{"compound": "cesium potassium tungsten bromide CsKWBr6", "space_group": "#216", "method": "DFT-PBEsol", "density [g cm⁻³]": 4.938, "average nearest-neighbor distance ⟨dNN⟩ [angstrom]": 2.773, "lattice constant a [angstrom]": 10.40, "mean bond length between the W site and its 6 nearest neighbours [angstrom]": 2.515}
{"compound": "interface of Ba0.5Sr0.5GeO3 with PbZr0.5Ge0.5O3, (001) orientation, at the in-plane lattice constant of SrTiO3", "method": "a dielectric-dependent hybrid + SOC", "valence band step from PbZr0.5Ge0.5O3 to Ba0.5Sr0.5GeO3 [eV]": -0.823, "calculated Eg(Ba0.5Sr0.5GeO3) [eV]": 1.416, "calculated Eg(PbZr0.5Ge0.5O3) [eV]": 3.168}
{"compound": "barium iron osmium oxide Ba2FeOsO6", "space_group": "#166", "method": "DFT-HSE06", "calculated Eg (direct) [eV]": 2.63}
{"compound": "AuSn(10-11) [P6_3/mmc] deposited on NbP(001) [I4_1md]", "method": "r2SCAN+rVV10", "shortest nearest-neighbour distance across the interface [angstrom]": 2.83}
{"compound": "cesium silver yttrium bromide CsAg2YBr6", "space_group": "#146", "method": "r2SCAN+rVV10", "occupation n_5p per Cs atom": 6.0, "centre of gravity of the occupied Cs 5p states with respect to the top of the valence band [eV]": -7.55, "occupation n_4d per Ag atom": 9.9, "centre of gravity of the occupied Ag 4d states with respect to the top of the valence band [eV]": -2.38, "occupation n_4d per Y atom": 1.6, "occupation n_4p per Br atom": 5.5}
{"compound": "hafnium niobium nickel germanide HfNbNiGe2", "space_group": "#12", "method": "DFT-r2SCAN", "heat of formation [eV/atom]": -0.61}
{"compound": "strontium gallium arsenide Sr3Ga2As4", "space_group": "#15", "method": "phonons at Γ and the response to a field (r2SCAN+rVV10)", "static dielectric constant εs (AMSET input)": 17.0, "effective polar phonon frequency in energy units [meV]": 22}
{"compound": "titanium germanide Ti3Ge", "space_group": "#221", "method": "DFT (LDA)", "remark": "doubtful", "avg. Fermi velocity vF [10⁵ m/s]": 2.165}
{"compound": "nickel gallium boride Ni10GaB3", "space_group": "#225", "method": "DFT-r2SCAN", "CIE 1976 lightness": 79, "CIELAB a*": -1, "CIELAB b*": 9, "C*ab": 9}
{"compound": "tantalum boride Ta2B", "space_group": "#87", "system": "(211)-oriented surface", "method": "DFT-r2SCAN", "surface energy γ [J m-2]": 3.19}
{"compound": "SrCrF4", "space_group": "I4/mcm", "system": "no spin", "method": "LAK", "remark": "doubtful: it includes the strain energy of another functional's geometry", "energy difference ΔE relative to the ferromagnetically initialised solution [meV per Cr atom]": 4657}
{"compound": "PdAs2/AlGaN2(0001)", "method": "r2SCAN with HSE06 band edges", "remark": "this method failed its lab check", "Ec − EF at the interface [eV]": 0.96, "EF − Ev at the interface [eV]": 3.23}
{"compound": "defect chalcopyrite Al2HgS4", "system": "at 300 K", "method": "DFT-r2SCAN", "κph ∥ a [W/(m K)]": 2.8, "b-axis lattice thermal conductivity [W/(m K)]": 2.8, "LTC along the c-axis [W/(m K)]": 2.8}
{"compound": "brannerite-type V2ZnO6", "space_group": "#12", "system": "vanadium-on-Zn antisite defect", "method": "r2SCAN with HSE06 band edges", "no-phonon line energy for hole trapping by the defect in charge state +1 [eV]": 1.97, "Franck–Condon relaxation energy on hole trapping by the +1 charge state [eV]": 0.45, "average phonon energy for hole capture in charge state +1 [meV]": 101, "lower-bound Huang-Rhys factor for capture of a hole by the defect with charge +1": 4.5, "classical hole capture barrier from the configuration coordinate diagram (initial charge +1) [eV]": 1.28, "Eem (radiative h⁺ capture, initial charge +1) [eV]": 1.52}
{"compound": "wurtzite ZnO", "space_group": "#186", "system": "Na_Zn-S_O associate", "method": "PBE0", "remark": "a level of Na_Zn may be missing; the host may rearrange around S_O(+2)", "binding energy for (Na_Zn–S_O)[+1] formed from Na_Zn[−1] + S_O[+2] (isolated defects minus complex) [eV]": 1.53}
{"compound": "In3GaS3Se3", "space_group": "R3", "method": "SevenNet-l3i5 (machine-learned potential)", "min. optical phonon freq. at Γ (imag. as negative) [cm-1]": 30.29}